tetragonal Hf2SiAs3 (No. 115) was studied in BEEF-vdW, where its formation energy per atom equals -0.67 eV atom⁻¹.
Within hybrid DFT (HSE06), cubic Ba2GaNbO6 (No. 225) is found to have a formation energy per atom of -2.81 eV atom⁻¹.
Ba3In4Sn7 (C2/m) was studied in DFT (r2SCAN), where its formation energy per atom equals -0.41 eV atom⁻¹.
hexagonal HoNb3O6 (No. 182) was studied in DFT (r2SCAN), where its formation energy per atom equals -3.01 eV atom⁻¹.
monoclinic BaLaF5 (No. 15) was studied in WC (remark: doubtful: it includes the strain energy of another functional's geometry), where its formation energy per atom equals -4.01 eV atom⁻¹.
Within DFT (r2SCAN), orthorhombic AuIn (No. 63) is found to have a formation energy per atom of -0.27 eV atom⁻¹. As measured, AuIn (phase not stated) has a formation enthalpy of -10.8 kcal/mol (298.15 K).
CoIr3 (Pm-3m) was studied in DFT (r2SCAN), where its formation energy per atom equals 0.04 eV atom⁻¹.
tetragonal MnCoNiGa (No. 119) was studied in DFT (r2SCAN), where its formation energy per atom equals -0.21 eV atom⁻¹.